Calculated properties

At the r²SCAN level, Ga<sub>2</sub>Zn<sub>3</sub>CdAg<sub>2</sub>S<sub>8</sub> (P1) shows a volume of the conventional unit cell of 339.5 Å³ and a number of formula units Z of 1.